First-principles data

| formula | symmetry | method | magnetic moment [μB per formula unit] |
|---|---|---|---|
| BaZnO2 | P3121 | DFT-r2SCAN | 0.00 |
| Bi2Sn3Te6 | R-3m | r²SCAN+rVV10 | 0.00 |
| Zr2Pb | I4/mmm | r²SCAN+rVV10 | 0.00 |
| Ag3Br | Pmma | rev-vdW-DF2 | 0.00 |